- Al2 Co1 Rh1 [Fm-3m, cubic], Ga atom occupying a Co lattice site, on 1 of 8 sublattice sites: mBEEF (remark: doubtful: it includes the strain energy of another functional's geometry) substitution energy E_sub 2.42 eV
- Ba1 Bi1 O6 Sb1 [P-31c, trigonal], Sb vacancy: HSE06 hybrid DFT (3+/2+) charge transition level above the VBM 0.97 eV, (3+/2+) charge transition level below the CBM 2.39 eV, (2+/1+) charge transition level above the VBM 1.38 eV, (2+/1+) charge transition level below the CBM 1.98 eV, (1+/0) charge transition level above the VBM 2.22 eV, donor ionization energy (1+/0) 1.14 eV